First-principles data

With PBE+D3(BJ), we obtain for Li6Se2ClI (P4/mmm) a cell volume of 215.3 Å³ and a number of formula units Z of 1.

Calculations on hexagonal Zr₆FeSb₂ (P6̄2m) with DFT (r2SCAN) yield a unit cell volume (9 atoms) of 193.6 Å³.

Calculations on monoclinic PtAg₅ (C2/m) with DFT (r2SCAN) yield a conventional cell volume of 202.3 Å³ and a number of atoms in the cell of 12.

Calculations on Tl3Cu2Br7 (I4/mmm) with r²SCAN+rVV10 yield a cell volume V (24 atoms) of 666.2 Å³.

With DFT (PBEsol), we obtain for orthorhombic bismuth orthoniobate (BiNbO₄) (Cmc2₁) a conventional cell volume of 329.4 Å³ and a number of formula units Z of 4.

With DFT (r2SCAN), we obtain for tetragonal SrPt₂ZnGe (I4̄m2) a cell volume V of 199.7 Å³, a number of formula units Z of 2 and a volume per atom of 19.97 Å³.

Calculations on zinc-blende indium monoantimonide with rSCAN yield a volume of the conventional unit cell of 282.4 Å³, a number of formula units Z of 4 and a volume per atom of 35.31 Å³.

Calculations on ZnPdF4 (C2/c) with DFT (r2SCAN) yield a cell volume V (24 atoms) of 296.4 Å³.

With MACE-MPA-0 (machine-learned potential), we obtain for orthorhombic In₂GaAs₃ (C222₁) a cell volume V of 664.6 Å³, a number of formula units Z of 4 and a volume per atom of 27.69 Å³.

With DFT (r2SCAN), we obtain for orthorhombic InGaNBi (Pmn2₁) a unit cell volume (8 atoms) of 178.1 Å³.

With r²SCAN+rVV10, we obtain for orthorhombic Be₂AsI (Pmmn) a volume of the unit cell (Z = 2) of 171.8 Å³ and a volume per atom of 21.48 Å³.

Calculations on hexagonal Ru₃Cu (P6̄m2) with MACE-MPA-0 (machine-learned potential) yield a cell volume V of 54.20 Å³ and a number of formula units Z of 1.